formula  symmetry  functional  ideal switching field [MV/cm]
CsAcGeSe4  P21, no. 4  a switching path (energies and Berry phases in r²SCAN)  3.2